Simulation summary

When Mg2Au3Al (Cmmm) is calculated with r2SCAN, the gold 5d occupation number per atom is 9.7, the Au 5d-band center vs. E_F (occupied states) is -5.43 eV, the aluminum 3p occupation number per atom is 2.7 and the Al 3p-band center vs. E_F (occupied states) is -4.51 eV.
When AuPt5Mg6 (Cmmm) is calculated with r2SCAN, the modulus of rigidity is 59.7 GPa, the elastic modulus (E) is 155 GPa, the Poisson's ratio (μ) is 0.30, the density is 11.6 g/cc, the bulk modulus is 130 GPa and the universal elastic anisotropy (A_U) is 0.79.
We ran r2SCAN on Na2LiN3H6 (P4_2/m) and found that its elastic stiffness C16 is -4.7 GPa.
We ran r2SCAN with spin–orbit coupling on pyrochlore Pt2Y2O7 (remark: The holes are so heavy that they may hop rather than move in bands, which the calculation assumes) and found that its Seebeck coefficient S (undoped, DOS scattering, 900 K) is -954 μV K⁻¹.